* tetragonal V4CrFe [P4/mmm, No. 123], +2% biaxial strain in the (001) plane, other dimensions held: GGA-PBEsol frequency of the lowest Γ-point optical mode (negative values denote imaginary frequencies) 105.1 1/cm
* La3Co7C2 [R-3m]: r²SCAN logarithmic volume derivative of the magnetic moment 8.21, hydrostatic bulk modulus 122 GPa
* tetragonal Ge3P4(001) surface [I-42m, No. 121]: r²SCAN surface energy γ 0.51 J/m^2
* trigonal KPt(PO4)2 [P-3, No. 147]: HSE calculated minimum direct band gap 0.32 eV
* Bi3ScSe3Te3 [R3m]: PET-MAD-S 1.6+D3(BJ) (machine-learned potential) frequency of the lowest Γ-point optical mode (negative values denote imaginary frequencies) 17.49 1/cm
* triclinic TaTeO5 [P1, No. 1]: r²SCAN avg. Bader charge (Ta) 3.03 e, avg. Bader charge (Te) 3.05 e, avg. Bader charge (O) -1.22 e
* tetragonal Lu3Si2N3O4 [I-4m2, No. 119]: DFT-LDA calculated band gap 1.57 eV
* triclinic FeGe2F6 [P-1, No. 2]: PBEsol+DMFT maximum dynamically screened moment of a d shell in the paramagnetic state 3.914 μB, maximum short-time (τ = 0) d-shell moment 3.925 μB
* K5CmO5 [C2/m]: r²SCAN average electron effective mass 5.50 m_e
* ErYCu2O4 [P-3m1]: HSE (remark: 4f levels left out) calculated band gap 3.96 eV
* monoclinic CdGa2Cl8 [C2/m, No. 12]: r2SCAN+rVV10 first moment of the normalized cadmium partial phonon density of states 95 1/cm, first moment of the normalized gallium partial phonon density of states 192 1/cm, first moment of the normalized chlorine partial phonon density of states 177 1/cm
* tetragonal ZrMnPd6 [P4/mmm, No. 123]: r²SCAN mean atomic volume 15.5 Å^3/atom